Computed values

Crystal & Space group & System & Method & EPC constant λ & Electronic MFP λ$_e$ (T = 300 K) [nm] \\
\hline
Pt$_3$Pd & Cmmm, no. 65 & in the Pt$_3$Cu lattice & PBEsol & 0.383 & 7.166 \\